Calculated properties

Ce2Re3Si5 in P4/mnc, no. 128
functional: r2SCAN
average Bader volume of Ce: 18.9 Å³
average Bader volume of Re: 19.0 Å³
average Bader volume of Si: 15.0 Å³